DFT results

## HfTiSi4 (space group Amm2)
r2SCAN results
density of electronic states at εF: 0.19 per eV per atom

## V3Ni4As4 (space group Pm)
r2SCAN results
density of electronic states at εF: 0.45 per eV per atom

## Ac3Bi2Te (space group Immm)
r2SCAN+rVV10 results
density of electronic states at εF: 0.33 per eV per atom

## AcPtAl2Ge (space group I4mm)
r2SCAN results
density of electronic states at εF: 0.26 per eV per atom

## Ba2Zn4AlGe3 (space group P-4m2)
r2SCAN results
density of electronic states at εF: 0.24 per eV per atom

## La5B3O13 (space group P63/m)
r2SCAN results
density of electronic states at εF: 0.51 per eV per atom

## La2NbO5 (space group Pnma)
r2SCAN results
density of electronic states at εF: 0.17 per eV per atom

## AcGa (space group Cmcm)
r2SCAN results
density of electronic states at εF: 0.53 per eV per atom

## In5Sn2 (space group C2/m)
r2SCAN results
density of electronic states at εF: 0.40 per eV per atom

## Hf3Po2 (space group I4/mmm)
r2SCAN+rVV10 results
density of electronic states at εF: 0.58 per eV per atom

## TaPd8Al2 (space group C2/m)
r2SCAN results
density of electronic states at εF: 0.46 per eV per atom

## Ba3Zn8Ga3 (space group C2/m)
r2SCAN results
density of electronic states at εF: 0.39 per eV per atom

## La2Pt4AlSn3 (space group P-4m2)
r2SCAN results
density of electronic states at εF: 0.52 per eV per atom

## Ag5Zn3 (space group Cmmm)
r2SCAN results
density of electronic states at εF: 0.26 per eV per atom

## TiVH4 (space group P4/mmm)
r2SCAN results
density of electronic states at εF: 0.26 per eV per atom

## Mn5Fe5Ga2 (space group C2/m)
r2SCAN results
density of electronic states at εF: 0.52 per eV per atom

## Co3NiB4 (space group Pm)
r2SCAN results
density of electronic states at εF: 0.37 per eV per atom

## Sc2ZnGa5 (space group Pbam)
r2SCAN results
density of electronic states at εF: 0.30 per eV per atom

## MgHf2In (space group P4/mmm)
r2SCAN results
density of electronic states at εF: 0.83 per eV per atom

## CuAl (space group Cm)
r2SCAN results
density of electronic states at εF: 0.23 per eV per atom

## LaRh2Al5 (space group Immm)
r2SCAN results
density of electronic states at εF: 0.42 per eV per atom

## Ba2Rh5B4 (space group Fmmm)
r2SCAN results
density of electronic states at εF: 0.44 per eV per atom

## ZrPt5P (space group P4/mmm)
r2SCAN results
density of electronic states at εF: 0.35 per eV per atom

## Ra3Re2O9 (space group R-3m)
r2SCAN results
density of electronic states at εF: 0.22 per eV per atom

## BaAg3Au (space group I4mm)
r2SCAN results
density of electronic states at εF: 0.29 per eV per atom

## Sr12Ag6Al (space group Im-3)
r2SCAN results
density of electronic states at εF: 0.76 per eV per atom

## Mg4Pd5Ga (space group P4/mmm)
r2SCAN results
density of electronic states at εF: 0.37 per eV per atom

## Ru4Al3B2 (space group P4/mmm)
r2SCAN results
density of electronic states at εF: 0.25 per eV per atom

## HoNi2Si2 (space group I4/mmm)
r2SCAN results
density of electronic states at εF: 0.60 per eV per atom

## Zr2Ta4Sn3C3 (space group C2/c)
r2SCAN results
density of electronic states at εF: 0.51 per eV per atom

## BaMgPdAl (space group R3m)
r2SCAN results
density of electronic states at εF: 0.68 per eV per atom

## TaPt2Cu2 (space group C2/m)
r2SCAN results
density of electronic states at εF: 0.24 per eV per atom